First-principles data

compound	space group	functional	result
rhombohedral Al<sub>3</sub>RhSc<sub>2</sub>	R-3m, no. 166	r2SCAN meta-GGA	unit cell volume (hexagonal axes) 307.8 Å³; number of formula units Z 3
tetragonal Hf<sub>2</sub>TaW<sub>3</sub>	P4/mmm, no. 123	PET-OMat-S (machine-learned potential)	unit cell volume 108.5 Å³; number of atoms in the cell 6
rock salt ORa	-	HSE06 hybrid DFT	unit cell volume (Z = 4) 186.5 Å³; volume per atom 23.31 Å³
In5NAs3Sb	R3m	PET-OMAD-S (machine-learned potential)	unit cell volume (hexagonal axes) 798.8 Å³; number of atoms in the cell 30
rhombohedral Be<sub>21</sub>GeTe<sub>28</sub>Zn<sub>6</sub>	R3, no. 146	r2SCAN meta-GGA	unit cell volume (hexagonal axes, Z = 3) 4091 Å³
rhombohedral C<sub>6</sub>MgN<sub>6</sub>O<sub>6</sub>Sr<sub>2</sub>	R-3, no. 148	HSE06 hybrid DFT	unit cell volume (hexagonal axes, 63 atoms) 676.4 Å³
monoclinic Co<sub>2</sub>IrSn	P2<sub>1</sub>/m, no. 11	r2SCAN meta-GGA	unit cell volume (8 atoms) 113.1 Å³; volume per atom 14.14 Å³
cubic HfMnPtRh	F-43m, no. 216	PET-OMat-S (machine-learned potential)	unit cell volume (Z = 4) 261.4 Å³
IrPt	I41/amd	MS-B86bl	unit cell volume (8 atoms) 115.2 Å³
rhombohedral Br<sub>6</sub>Cu<sub>2</sub>Ru	R-3, no. 148	rev-vdW-DF2	unit cell volume (hexagonal axes) 638.9 Å³; number of formula units Z 3
monoclinic BiSb<sub>5</sub>Te<sub>9</sub>	Cm, no. 8	PET-MAD-S 1.6+D3(BJ) (machine-learned potential)	unit cell volume 997.6 Å³; number of atoms in the cell 30
PbMgAsO4F	C2/c	HSE06 hybrid DFT	unit cell volume 429.3 Å³; number of atoms in the cell 32
trigonal AgCl<sub>8</sub>Cu<sub>2</sub>Rb<sub>3</sub>	P-3m1, no. 164	r2SCAN+rVV10	unit cell volume 380.2 Å³; number of atoms in the cell 14; volume per atom 27.16 Å³
A15 Cr<sub>3</sub>Pt	-	HSEsol	unit cell volume 95.41 Å³; number of atoms in the cell 8; volume per atom 11.93 Å³
cubic Au<sub>3</sub>Sc	Pm-3m, no. 221	r2SCAN meta-GGA	unit cell volume 73.32 Å³; number of formula units Z 1; volume per atom 18.33 Å³
cubic AgAl<sub>5</sub>Se<sub>8</sub>	F-43m, no. 216	rev-vdW-DF2	unit cell volume (56 atoms) 1257 Å³
cubic AuIrNb<sub>6</sub>	Pm-3, no. 200	r2SCAN+SOC	unit cell volume (8 atoms) 138.9 Å³
monoclinic GePt<sub>2</sub>SiTe<sub>2</sub>	Cm, no. 8	r2SCAN+rVV10	unit cell volume 500.4 Å³; number of formula units Z 4
orthorhombic BaGeSe<sub>4</sub>Zn	Ama2, no. 40	r2SCAN meta-GGA	unit cell volume (Z = 4) 821.8 Å³; volume per atom 29.35 Å³
Ga3AlN2Sb2	Cm	r2SCAN meta-GGA	unit cell volume 322.1 Å³; number of atoms in the cell 16; volume per atom 20.13 Å³
monoclinic O<sub>8</sub>RbS<sub>2</sub>Sc	C2/m, no. 12	r2SCAN meta-GGA	unit cell volume 375.4 Å³; number of atoms in the cell 24; volume per atom 15.64 Å³
tetragonal AsGaTh<sub>2</sub>	I4<sub>1</sub>/amd, no. 141	r2SCAN+rVV10	unit cell volume 441.9 Å³; number of formula units Z 4
orthorhombic HfN<sub>3</sub>NbZr	Imm2, no. 44	MACE-MPA-0 (machine-learned potential)	unit cell volume 140.0 Å³; number of atoms in the cell 12
orthorhombic Ag<sub>5</sub>GaPd<sub>6</sub>	Immm, no. 71	r2SCAN meta-GGA	unit cell volume 379.4 Å³; number of formula units Z 2